amorphous Ta0.95Si0.05O2.475 was studied in r2SCAN+rVV10 (remark: a learned potential made the glass), where its electronic dielectric constant equals 4.15 and its static dielectric constant equals 18.4.

amorphous Si0.65Na0.3B0.05O1.525 was studied in r2SCAN+rVV10 (remark: a learned potential made the glass), where its Cahill-Pohl minimum thermal conductivity at 300 K equals 1.0 W/(m K), its Cahill-Pohl minimum thermal conductivity at high temperature equals 1.1 W/(m K), its longitudinal speed of sound equals 5.34 km/s and its transverse speed of sound equals 3.19 km/s.

Within DFT-r2SCAN, beta′-MoO3 in P21/c is found to have an electronic permittivity of 5.48, a refractive index of 2.34, a birefringence of 0.502, a reflectance below the gap of 0.161, an electronic polarisability of 7.67 Å³ per formula unit and a highest polar longitudinal frequency of 1013 cm-1. In the lab, MoO3 (Pnma) shows an electronic permittivity of 5.31 and a refractive index of 2.3.

Within r2SCAN+rVV10, C13H9BF2N2S in No. 9 is found to have a field gradient Vzz (B) of 0.24 ×10²¹ V/m², a field gradient's asymmetry (B) of 0.83, a quadrupole coupling size (B) of 0.232 MHz, a highest NQR line (B) of 0.128 MHz, a field gradient Vzz (S) of 15.3 ×10²¹ V/m² and a field gradient's asymmetry (S) of 0.33.

Br9Cu2NiTl3 in No. 164 was studied in r2SCAN+U+rVV10, where its plasma frequency equals 1.74 eV, its rms Fermi velocity equals 3.50 ×10⁵ m/s, its resistivity times mean free path equals 63.5 ×10⁻¹⁶ Ω m², its lowest plasma frequency equals 1.68 eV, its highest plasma frequency equals 1.77 eV and its resistivity times mean free path along best axis equals 61.6 ×10⁻¹⁶ Ω m².

Within rMS-RPBEl, BiC4Y8 in No. 12 is found to have a density of states within about 0.4 eV of the Fermi level of 0.711 states/eV per atom.

bilayer AgGaP2Se6 was studied in r2SCAN+rVV10, where its normal stiffness equals 45.3 GPa/nm, its shear stiffness equals 13.4 GPa/nm and its gap between the layers' outermost nuclei equals 3.292 Å.

Zr3TaC2N2 in R-3m was studied in DFT-r2SCAN, where its field gradient Vzz (N) equals -0.14 ×10²¹ V/m², its field gradient's asymmetry (N) equals 0.00, its quadrupole coupling size (N) equals 0.071 MHz and its highest NQR line (N) equals 0.053 MHz.